DFT results

monoclinic Y₄Al₂S [C2/m] by r2SCAN => unit-cell volume 357.6 Å³, number of atoms in the cell 14
triclinic ordered Zn₀.₃₇₅Hg₀.₆₂₅Se₀.₅Te₀.₅ [P1] by PBEsol => unit-cell volume (16 atoms) 464.3 Å³
rhombohedral SnHfS₄ [R3m] by optB88-vdW => unit-cell volume (hexagonal axes) 404.1 Å³, number of formula units Z 3
cubic ordered Na₀.₂₅Li₀.₇₅CaTlSn [P4̄3m] by r2SCAN => unit-cell volume 415.6 Å³, number of atoms in the cell 16, volume per atom 25.97 Å³
InB3N4 [Cm] by GFN1-xTB (tight binding) (remark: doubtful: it relaxed to a cell whose proportions differ from the given one's by over 8%) => unit-cell volume (Z = 2) 193.5 Å³
WPdAu [Pnma] by r2SCAN => unit-cell volume 187.4 Å³, number of formula units Z 4
monoclinic AuWSe₃ [P2] by r²SCAN+rVV10 => unit-cell volume 1488 Å³, number of atoms in the cell 60, volume per atom 24.80 Å³
CaPbTi2O6 [Amm2] by MACE-MPA-0 (machine-learned potential) => unit-cell volume (Z = 2) 249.6 Å³
tetragonal FeIr₂Rh [I4̄m2] by mBEEF => unit-cell volume (Z = 2) 105.7 Å³, volume per atom 13.21 Å³
orthorhombic KYOS [Pmm2] by PBEsol => unit-cell volume (4 atoms) 104.7 Å³
hexagonal CaNb₂N₂ [P6₃/mmc] by r2SCAN => unit-cell volume 136.3 Å³, number of formula units Z 2, volume per atom 13.63 Å³
monoclinic Rh₇Sn₃ [C2/m] by PET-MAD-S 1.6 (machine-learned potential) => unit-cell volume (Z = 2) 308.8 Å³